Crystal; Symmetry; Case; Functional; Deformation potential Ξ of the conduction band [eV]
NaInSb3As; Pnma; temperature: 300, bands: hse06, carriers: electrons, doping: 19; strained cells' levels (r²SCAN, without spin-orbit coupling); 3.1